Computed values

r2SCAN meta-GGA run on tetragonal Y3Zn2 in P4/mbm finished: volume of the unit cell (Z = 2) = 253.0 Å³
r2SCAN meta-GGA run on tetragonal LuAsO4 in I41/a finished: volume of the unit cell (24 atoms) = 268.8 Å³
HSE06 hybrid DFT run on orthorhombic YbSbO4 in Cmmm finished: unit cell volume (12 atoms) = 154.9 Å³
r2SCAN meta-GGA run on KLiTl3Lu3Cd3ZnMn2S13 in P3m1 finished: unit cell volume = 643.1 Å³, number of atoms in the cell = 27, volume per atom = 23.82 Å³